{"compound": "HfOsSb", "space_group": "F4̄3m, cubic", "method": "r²SCAN", "volumetric mass density [g/cm^3]": 12.93, "decomposition energy (negative if stable) [meV per atom]": 95, "E_coh [eV per atom]": 6.10, "D(EF) [per eV per atom]": 1.11}
{"compound": "CaNb3O6", "space_group": "Immm", "method": "r²SCAN", "volumetric mass density [g/cm^3]": 5.65, "decomposition energy (negative if stable) [meV per atom]": 12, "E_coh [eV per atom]": 6.72}
{"compound": "V₂BC", "space_group": "Cmcm, orthorhombic", "method": "r²SCAN", "volumetric mass density [g/cm^3]": 5.69, "decomposition energy (negative if stable) [meV per atom]": 44, "E_coh [eV per atom]": 6.49, "D(EF) [per eV per atom]": 0.49}